Compound, Space group, Functional, Result
Mn2CrAl, Fm-3m, r²SCAN, interband ε2 (3 eV) 18; interband ε2 (5 eV) 9.3
KSr3IrO6, R-3c, r²SCAN, energy above hull 0.0 meV/atom; cohesive energy 5.00 eV/atom; density 6.00 g/cm³; formation energy with spin-orbit coupling -2.248 eV/atom